Crystal; Theory; Remark; Result
SrBr2 (110)/MgB7 (011) junction; r2SCAN+rVV10; -; "work of separation 0.742 J/m²; shortest distance across 2.11 Å; interface dipole -0.369 eV"
Co2MnGe (100)/SrTiO3 (100) junction, lattice match 2; r2SCAN+rVV10; this method failed a lab check: work of separation; work of separation 2.87 J/m²
P63/mmc Tc(10-10) on C2/c Y2SiO5(20-1); r2SCAN+rVV10; this method failed a lab check: work of separation; work of separation 1.75 J/m²
Pa-3 SrN2O6(100) on C2/m HgCdO2(11-1); r2SCAN+rVV10; -; "work of separation 0.41 J/m²; shortest distance across 2.39 Å; interface dipole 0.54 eV"